Calculated properties

1. delafossite CuScO2 in R-3m: PBEsol bulk modulus B 148 GPa
2. hexagonal close-packed Tc: AM05 density of electronic states g(E) within roughly 0.2 eV on either side of the Fermi level 1.028 states/eV per atom, average Fermi velocity 5.282 10⁵ m/s